With r²SCAN+rVV10, we obtain for C16H9ClF3N3O2 (space group Pc) a main component V_zz of the EFG tensor at Cl of 34.8 ×10²¹ V/m², an asymmetry parameter of the electric field gradient at Cl of 0.14, a modulus of the chlorine nuclear quadrupole coupling e²Qq/h of 68.7 MHz and a highest nuclear quadrupole resonance frequency of chlorine of 34.4 MHz.